First-principles data

filled skutterudite EuOs₄Sb₁₂ / r²SCANh / formation energy from the elements -0.25 eV/atom
Th3As4 (I-43d) / r²SCAN+rVV10 / formation energy from the elements -1.57 eV/atom